Calculated properties

Sr3N2 (R-3c) was studied in r2SCAN meta-GGA, where its N 2p electron count per atom (filled states) equals 4.8 and its N 2p-band center vs. VBM (occupied states) equals -0.69 eV.

Within r2SCAN+rVV10 shifted to the HSE06 gap, K2MnSe2S (P-1) is found to have a n (λ = 589 nm, E at 51° to b) of 2.10, a n(589 nm) at 13° from the a axis of 1.97 and a principal index of refraction at λ = 589 nm with vibration direction 39° from c of 3.26.